DFT results

cubic Rh2NiTe4 (Fd-3m)
functional: DFT (r2SCAN)
electrons per atom (filled shells, Te 5p): 4.1
band centre from the Fermi level (filled shells, Te 5p): -3.80 eV

rhombohedral Fr2HCl (R-3m)
functional: r2SCAN+rVV10
electrons per atom (filled shells, H 1s): 1.6
band centre from the valence band top (filled shells, H 1s): -0.12 eV
electrons per atom (filled shells, Cl 3p): 5.8
band centre from the valence band top (filled shells, Cl 3p): -2.40 eV